Simulation summary

| formula | symmetry | functional | result |
|---|---|---|---|
| monoclinic RbBiSb | #12 | DFT (r2SCAN) | unit-cell volume (Z = 4) 520.8 Å³ |
| hexagonal Ni2SnTe | #187 | DFT (r2SCAN) | unit-cell volume (4 atoms) 69.60 Å³ |
| tetragonal Hf4IrAu | #123 | PET-MAD-S 1.6 (machine-learned potential) | unit-cell volume 117.4 Å³; number of atoms in the cell 6 |
| NaBeBi | P63/mmc | DFT (r2SCAN) | unit-cell volume (Z = 2) 147.8 Å³ |
| monoclinic PdTa2Ge2 | #12 | DFT (r2SCAN) | unit-cell volume (20 atoms) 328.1 Å³; volume per atom 16.41 Å³ |
| hexagonal ZnGa2GeO6 | #187 | DFT (r2SCAN) | unit-cell volume 108.3 Å³; number of atoms in the cell 10 |
| La2Sc2SnSi | I4mm | DFT (PBEsol) | unit-cell volume (12 atoms) 315.5 Å³ |
| TaNi3 | Fmmm | PET-OMat-S (machine-learned potential) | unit-cell volume 197.0 Å³; number of atoms in the cell 16 |
| B2 NiMn | #221 | MEAM (force field) | unit-cell volume (Z = 1) 23.36 Å³ |
| rhombohedral NaInO2 | #166 | DFT (PBE) | unit-cell volume (hexagonal axes, 12 atoms) 155.0 Å³ |
| hexagonal Mg3Ga4Ge2 | #189 | DFT (r2SCAN) | unit-cell volume (9 atoms) 167.8 Å³ |
| Ti2NbN3 | P-3m1 | MACE-MPA-0 (machine-learned potential) | unit-cell volume (Z = 1) 59.79 Å³ |
| trigonal Ag3Sn5Bi2 | #164 | r²SCAN+rVV10 | unit-cell volume 2369 Å³; number of atoms in the cell 80 |
| tetragonal AcNiGa3 | #107 | DFT (r2SCAN) | unit-cell volume 198.2 Å³; number of formula units Z 2 |
| rhombohedral WS2 | - | r²SCAN+D3(BJ) | unit-cell volume (hexagonal axes) 161.6 Å³; number of formula units Z 3 |
| Cd2ZnN2 | I4/mmm | DFT (PBEsol) | unit-cell volume (Z = 2) 144.7 Å³ |
| Sc4PAsSb2 | Imma | DFT (PBEsol) | unit-cell volume 693.4 Å³; number of formula units Z 4 |
| orthorhombic TaNbO5 | #63 | DFT (PBE) | unit-cell volume 536.6 Å³; number of atoms in the cell 28; volume per atom 19.16 Å³ |
| LuPt6AgB2 | P6/mmm | DFT (r2SCAN) | unit-cell volume (Z = 1) 149.3 Å³ |
| monoclinic USb2O6 | #12 | MACE-MPA-0+D3(BJ) (machine-learned potential) | unit-cell volume (18 atoms) 273.2 Å³ |
| KGaSnSe4 | I222 | DFT (PBE) | unit-cell volume (Z = 2) 473.1 Å³ |
| cubic ordered Hf0.5Ti0.5Mo | #225 | DFT (r2SCAN) | unit-cell volume 270.0 Å³; number of atoms in the cell 16; volume per atom 16.87 Å³ |
| Ba6As3Br2Cl | P-3m1 | r²SCAN+rVV10 | unit-cell volume 447.8 Å³; number of formula units Z 1 |
| rhombohedral GaAlNAs | #160 | DFT (PBEsol) | unit-cell volume (hexagonal axes) 198.1 Å³; number of atoms in the cell 12 |